Crystal  Symmetry  System  Method  Result
TiSeS4  P2/m  -3.6% biaxial strain parallel to (100), zero out-of-plane strain  rev-vdW-DF2  median of the optical transition energies 2.114 eV; total energy per atom referenced to zero strain 30.39 meV per atom; half-trace of the in-plane stress tensor (compression negative) -6.994 GPa
1L SnS/1T-TaSe2 interface  -  -  r²SCAN+rVV10  unrelaxed separation energy per unit area 0.382 J/m2; interfacial spacing 3.07 Å; contact work function 4.83 eV